DFT results

compound	symmetry	case	method	lowest zone-center optical phonon frequency (negative if imaginary) [cm⁻¹]
δ-AuSn	P63/mmc	+0.5% uniaxial strain along [11-20]	PET-OMat-S (machine-learned potential)	42.88